Calculated properties

We ran r²SCAN on VRh6Ge (P4/mmm) and found that its unit cell volume is 109.0 Å³, its number of atoms in the cell is 8 and its volume per atom is 13.62 Å³.

When Ti6Si2CN2 (C2) is calculated with GGA-PBEsol, the unit cell volume (Z = 2) is 281.0 Å³ and the volume per atom is 12.77 Å³.

We ran HSE on La2AgIn3 (Cm) and found that its unit cell volume (12 atoms) is 329.5 Å³.

When Ag3Al5 (Cm) is calculated with r²SCAN, the unit cell volume is 261.3 Å³ and the number of atoms in the cell is 16.

When BaPbCdO2Br2 (Cm) is calculated with GGA-PBEsol, the unit cell volume (Z = 2) is 334.6 Å³.

We ran r²SCAN on Zr2TiN3 (P-3m1) and found that its unit cell volume (6 atoms) is 67.29 Å³.

We ran r2SCAN+rVV10 on CuAuTe2Se2 (P2/c) and found that its unit cell volume (12 atoms) is 289.4 Å³.

We ran r2SCAN+D3(BJ) on C2H8Cl2N4O2Zn (P-1) and found that its unit cell volume is 420.3 Å³ and its number of formula units Z is 2.

We ran r²SCAN on K3HoSi3O9 (Pmn21) and found that its unit cell volume is 1030 Å³ and its number of atoms in the cell is 64.

We ran GGA-PBE on wurtzite lithium fluoride and found that its unit cell volume (Z = 2) is 42.29 Å³ and its volume per atom is 10.57 Å³.

When Ac3NpP2N8 (P-3m1) is calculated with r²SCAN, the unit cell volume is 205.7 Å³ and the number of formula units Z is 1.

We ran vdW-DF3-opt2 on RbSrCO3F (P-6m2) and found that its unit cell volume (7 atoms) is 115.2 Å³.

When Ga6PAs3Sb2 (Pmm2) is calculated with PBEsol+D3, the unit cell volume is 288.9 Å³ and the number of formula units Z is 1.

When γ-germanium(IV) nitride (Fd-3m) is calculated with GGA-PBEsol, the unit cell volume (56 atoms) is 561.2 Å³.

We ran r²SCAN on Cu2ZnSiTe3S (P1) and found that its unit cell volume (Z = 1) is 193.4 Å³ and its volume per atom is 24.18 Å³.

We ran GGA-PBEsol on chalcopyrite magnesium silicon arsenide and found that its unit cell volume (Z = 4) is 372.8 Å³ and its volume per atom is 23.30 Å³.

We ran MACE-MPA-0 (machine-learned potential) on Nb2AsP (Imm2) and found that its unit cell volume is 132.0 Å³, its number of atoms in the cell is 8 and its volume per atom is 16.50 Å³.

When BaIrS2 (Cmcm) is calculated with r²SCAN, the unit cell volume is 398.3 Å³ and the number of atoms in the cell is 16.

When BaCaMg2In2 (P-3m1) is calculated with HSE, the unit cell volume is 188.4 Å³ and the number of atoms in the cell is 6.

We ran GGA-PBEsol on NaPb (Pm-3m) and found that its unit cell volume (2 atoms) is 54.15 Å³ and its volume per atom is 27.07 Å³.

When Zr4B2SbS (P-6m2) is calculated with r²SCAN, the unit cell volume is 142.4 Å³ and the number of atoms in the cell is 8.

When CaCu2Al3 (Cmcm) is calculated with r²SCAN, the unit cell volume (Z = 4) is 419.5 Å³.

We ran rVV10 on Pb3BrI5 (P3m1) and found that its unit cell volume (9 atoms) is 375.7 Å³ and its volume per atom is 41.74 Å³.

We ran PET-OMat-S (machine-learned potential) on rutile germanium oxide (P4_2/mnm) and found that its unit cell volume (6 atoms) is 58.55 Å³.